DFT results

formula & symmetry & system & method & mean in-plane tensile surface stress [N/m] \\
\hline
C9H7BrCuN3O2 (103) & P-1 & outermost layer 2 H, subsurface CuH & r²SCAN+rVV10 & 0.2 \\
YIrSi2 (103) & Immm & outermost layer YSi2, subsurface 2 Si & r²SCAN & 1.3 \\
Ti3SnC (010) & Cmcm & outermost layer Sn, subsurface 2 Ti & r²SCAN & 2.3 \\
Sc7Ga3N2 & Cmmm & (100) surface, ending in Sc7Ga3N2 over Sc7Ga3N2 & r²SCAN & 2.0 \\
ThIr2Si2 & P4/nmm & (112) surface, ending in IrSi over Th2Ir2Si2 & r²SCAN & 1.5 \\
LaPtGa2Al4 (102) & P4/mmm & outermost layer Al, subsurface Ga & r²SCAN & 0.9 \\
LiRhIn2 (111) & Fm-3m & outermost layer half a layer of Li, subsurface In & r²SCAN & 2.1 \\
Zr2Sn & Pnma & (001) surface, ending in Zr over Sn & r²SCAN & 1.8 \\